DFT-r2SCAN run on AlIrSi₆ in R-3m finished: unit cell volume (hexagonal axes, 48 atoms) = 888.0 Å³, volume per atom = 18.50 Å³
DFT-r2SCAN run on Rb₂CuCl₄·2H₂O in P4₂/mnm finished: unit cell volume = 465.9 Å³, number of atoms in the cell = 26, volume per atom = 17.92 Å³
r2SCAN+rVV10 run on SnO in Pca21 finished: unit cell volume (8 atoms) = 151.7 Å³
DFT-HSE06 run on AlCr in Pm-3m (remark: not the ground state) finished: unit cell volume = 28.50 Å³, number of atoms in the cell = 2
DFT-PBE run on Pt₁₁Gd₂ in P6/mmm finished: unit cell volume (13 atoms) = 231.1 Å³, volume per atom = 17.78 Å³
Stillinger-Weber (force field) run on Hg₄SSe₂Te in P3m1 finished: unit cell volume = 228.6 Å³, number of formula units Z = 1
DFT-r2SCAN run on Ni₅Mn in Amm2 finished: unit cell volume (Z = 2) = 132.4 Å³
DFT-r2SCAN run on LaMoSbO6 in Pnna finished: unit cell volume = 531.7 Å³, number of atoms in the cell = 36
rev-vdW-DF2 run on Sn₂ZrS₄Se₂ in Cm finished: unit cell volume = 436.7 Å³, number of formula units Z = 2, volume per atom = 24.26 Å³
optB88-vdW run on ZnAu₂Zr in Fm-3m finished: unit cell volume (16 atoms) = 290.4 Å³
PET-MAD-S 1.6 (machine-learned potential) run on Au₂Na₂TeSe in P4mm finished: unit cell volume = 141.8 Å³, number of atoms in the cell = 6, volume per atom = 23.63 Å³
AM05 run on Ni₂NbSi₂ in I4/mmm finished: unit cell volume (10 atoms) = 126.4 Å³
DFT-r2SCAN run on Tc₂YLaO₁₀ in P-4m2 finished: unit cell volume (Z = 1) = 237.6 Å³
HSE06+D3(BJ) run on ZrSe₅ in Cmcm finished: unit cell volume = 589.5 Å³, number of atoms in the cell = 24, volume per atom = 24.56 Å³
PET-OMat-S (machine-learned potential) run on Al₄CuCo in I422 finished: unit cell volume (12 atoms) = 171.4 Å³
DFT-r2SCAN run on Mg2Au8In in Immm finished: unit cell volume (22 atoms) = 401.5 Å³, volume per atom = 18.25 Å³
DFT-PBEsol run on Cs3GaF6 in P-1 finished: unit cell volume (Z = 1) = 203.8 Å³
r2SCAN+rVV10 run on SnWS₄ in Pmmn finished: unit cell volume = 251.5 Å³, number of formula units Z = 2, volume per atom = 20.95 Å³
PET-OMat-S (machine-learned potential) run on Cu₅Ge in R32 finished: unit cell volume (hexagonal axes) = 223.1 Å³, number of formula units Z = 3, volume per atom = 12.40 Å³
MS1 run on SnAs in P6₃/mmc finished: unit cell volume = 96.18 Å³, number of formula units Z = 2
DFT-r2SCAN run on HgCeNa₂F₈ in P4/nmm finished: unit cell volume = 329.0 Å³, number of formula units Z = 2
HISS run on WMo₂Ti₃Ge₂Si in Amm2 finished: unit cell volume = 271.7 Å³, number of formula units Z = 2, volume per atom = 15.09 Å³
DFT-r2SCAN run on Tl₅Pt₃Cs₂ in P6/mmm finished: unit cell volume (Z = 1) = 419.4 Å³
DFT-r2SCAN run on Pt₇YSi₂ in I4/mmm finished: unit cell volume = 323.2 Å³, number of atoms in the cell = 20
TM run on Zr3TiO8 in P-43m finished: unit cell volume = 131.6 Å³, number of formula units Z = 1
DFT-PBE run on AuSrSi in P-6m2 finished: unit cell volume = 74.73 Å³, number of formula units Z = 1, volume per atom = 24.91 Å³
PET-MAD-S 1.6 (machine-learned potential) run on AuPt₂Ca₆ in P-31m finished: unit cell volume = 294.6 Å³, number of atoms in the cell = 9
DFT-r2SCAN run on ScYSe₃ in Cmcm finished: unit cell volume (Z = 4) = 473.6 Å³
r2SCAN+rVV10 run on C14H19N in P-1 finished: unit cell volume = 520.9 Å³, number of formula units Z = 2
DFT-PBE run on Zr2MnCo4Sn in I41/amd finished: unit cell volume (Z = 4) = 475.2 Å³, volume per atom = 14.85 Å³
r2SCAN+D3(BJ) run on Hf₃S₃Se₂Te in Cm finished: unit cell volume = 447.7 Å³, number of atoms in the cell = 18, volume per atom = 24.87 Å³
AM05 run on InCu₂Hf in Fm-3m finished: unit cell volume (16 atoms) = 251.1 Å³, volume per atom = 15.69 Å³